Calculated properties

## TiNi2CuAl2 (Amm2, orthorhombic), B_{i}^{0}, 24-atom cell, from the pure elements
DFT-HSE06 results
remark: doubtful: it includes the strain energy of another functional's geometry
ΔEf: 1.45 eV

## SrYSi4N7 (P6_3mc, hexagonal), V_{Si}^{0}, site 2a at 0 0 0.45, Si-rich
DFT-r2SCAN results
ΔEf: 7.47 eV

## MgAu5Al (P4/mmm, tetragonal), Au_{Mg}^{0}, 28-atom cell, from the pure elements
DFT-HSE06 results
remark: doubtful: it includes the strain energy of another functional's geometry
ΔEf: 1.71 eV

## NaSr2Ta3O9 (P-3m1), neutral Ta vacancy (site 1 of 2), 30-atom cell, from the pure elements
r2SCAN+D3(BJ) results
ΔEf: 5.58 eV